Be10HfZr (No. 191) by DFT (PBE) => unit cell volume 123.3 Å³, number of formula units Z 1
WMoTe4 (No. 11) by PBE+D3(BJ) => unit cell volume 293.3 Å³, number of formula units Z 2
Mn3Al2Ge (No. 65) by r2SCAN meta-GGA => unit cell volume (12 atoms) 166.6 Å³, volume per atom 13.88 Å³
Ru2NiAl (No. 123) by r2SCAN meta-GGA => unit cell volume (Z = 1) 50.61 Å³
Mg2Zn6SeS3Te4 (No. 42) by optPBE-vdW => unit cell volume 1678 Å³, number of formula units Z 4
MgMoN2 (P63/mmc) by r2SCAN meta-GGA => unit cell volume 77.20 Å³, number of atoms in the cell 8
Tl4InI5 (No. 87) by r2SCAN+rVV10 => unit cell volume (20 atoms) 836.0 Å³
C15 NpFe2 by r2SCAN meta-GGA => unit cell volume (24 atoms) 377.8 Å³